Calculated properties

PET-OMat-S (machine-learned potential) run on Ba4CaTe5 [R-3m], +3% biaxial strain in the (0001) plane finished: strain-induced change in total energy = 10.30 meV atom⁻¹, mean biaxial stress (tension positive) = 1.272 GPa
MACE-MPA-0 (machine-learned potential) run on orthorhombic Ni₅Al [Cmmm, #65], -3% uniaxial strain along [001] finished: strain-induced change in total energy = 3.076 meV atom⁻¹, uniaxial stress (+ tensile, − compressive) = -2.885 GPa